Calculated properties

| Crystal | Space group | Theory | Remark | Result |
|---|---|---|---|---|
| Na2AsGeH | P21/m | r²SCAN+rVV10 | - | unit cell volume (10 atoms) 196.4 Å³ |
| Ti2HfCN2 | P3m1, no. 156 | PET-OMAD-S (machine-learned potential) | - | unit cell volume (6 atoms) 61.50 Å³; volume per atom 10.25 Å³ |
| zinc-blende mercury selenide | F-43m, no. 216 | GAM | - | unit cell volume (8 atoms) 262.7 Å³ |
| CdI2-type titanium ditelluride | - | vdW-DF3-opt2 | - | unit cell volume (3 atoms) 78.90 Å³; volume per atom 26.30 Å³ |
| zinc tungstate (ZnWO4) | P6_3mc, no. 186 | DFT-PBE | - | unit cell volume (Z = 2) 317.5 Å³ |
| PtTiCl6 | I4_122, no. 98 | r²SCAN+U | - | unit cell volume (Z = 16) 4553 Å³ |
| SnGa2O4 | Ama2, no. 40 | GFN1-xTB (tight binding) | doubtful: it relaxed to a cell whose proportions differ from the given one's by over 8% | unit cell volume (28 atoms) 366.4 Å³ |
| Y2CuAgC | P4/mmm, no. 123 | DFT-r2SCAN | - | unit cell volume 94.37 Å³; number of atoms in the cell 5 |
| AuGeAs2 | C2/m, no. 12 | DFT-PBEsol | - | unit cell volume 156.3 Å³; number of formula units Z 2 |
| Li2Hf(CN2)3 | R-3c | DFT-r2SCAN | - | unit cell volume (hexagonal axes) 825.1 Å³; number of atoms in the cell 72 |
| iron(II) oxide (FeO) | C2/c, no. 15 | r²SCAN+U | - | unit cell volume (8 atoms) 82.40 Å³ |
| GaAlSe3 | Pmn2_1, no. 31 | DFT-PBE | - | unit cell volume 277.9 Å³; number of atoms in the cell 10 |
| Sn2Sb2O5 | P-3m1, no. 164 | DFT (LDA) | - | unit cell volume (Z = 1) 138.3 Å³ |
| Ga4AlAsBi4 | R3m, no. 160 | PET-OMAD-S (machine-learned potential) | - | unit cell volume (hexagonal axes) 896.5 Å³; number of formula units Z 3 |
| TaCr2C2P | P6_3/mmc, no. 194 | DFT-r2SCAN | - | unit cell volume 134.5 Å³; number of formula units Z 2 |
| Ba3Ag4Au4 | Immm, no. 71 | DFT-r2SCAN | - | unit cell volume 592.9 Å³; number of atoms in the cell 22 |
| Fe9Al15O32 | C2/m, no. 12 | DFT-r2SCAN | - | unit cell volume 1083 Å³; number of atoms in the cell 112 |
| Bi2RuTiO6 | Pmm2, no. 25 | PET-OMat-S (machine-learned potential) | - | unit cell volume (Z = 1) 131.8 Å³ |
| CoAg | Fdd2, no. 43 | DFT-PBE | - | unit cell volume (Z = 16) 463.0 Å³; volume per atom 14.47 Å³ |
| Sc3As2Te | P6_3/mmc, no. 194 | DFT-r2SCAN | - | unit cell volume 264.5 Å³; number of atoms in the cell 12; volume per atom 22.04 Å³ |
| Sr3Pt2Sn3 | P-62m, no. 189 | DFT-r2SCAN | - | unit cell volume (8 atoms) 239.4 Å³ |
| AgCuTa2S6 | Cmmm, no. 65 | PET-MAD-S 1.6 (machine-learned potential) | - | unit cell volume (20 atoms) 399.3 Å³ |
| Ca4AuZn | P4/mmm, no. 123 | PET-OMat-S (machine-learned potential) | - | unit cell volume 180.4 Å³; number of atoms in the cell 6 |
| HfNbCN | R3m, no. 160 | DFT-PBEsol | - | unit cell volume (hexagonal axes, Z = 3) 135.4 Å³; volume per atom 11.29 Å³ |
| MnNiGa | P-62m | DFT-r2SCAN | - | unit cell volume 120.1 Å³; number of formula units Z 3; volume per atom 13.34 Å³ |
| SiGe5N8 | Pm | PET-OMAD-S (machine-learned potential) | - | unit cell volume 168.5 Å³; number of atoms in the cell 14 |
| BaGdPd2P2 | P6_3/mmc, no. 194 | DFT-r2SCAN | - | unit cell volume 261.6 Å³; number of atoms in the cell 12; volume per atom 21.80 Å³ |
| LuWN3 | R3c, no. 161 | DFT-PBEsol | - | unit cell volume (hexagonal axes, Z = 6) 355.1 Å³ |
| Ni2PtAl3 | Cmmm, no. 65 | r²SCAN+rVV10 | - | unit cell volume 151.3 Å³; number of formula units Z 2 |
| CsAlTiO4 | Imm2, no. 44 | DFT-r2SCAN | - | unit cell volume 515.5 Å³; number of atoms in the cell 28 |
| aluminum selenide (Al2Se3) | Cc, no. 9 | DFT-r2SCAN | - | unit cell volume 504.6 Å³; number of formula units Z 4 |
| GaAlP2 | P-4m2, no. 115 | DFT (LDA) | - | unit cell volume 80.32 Å³; number of formula units Z 1; volume per atom 20.08 Å³ |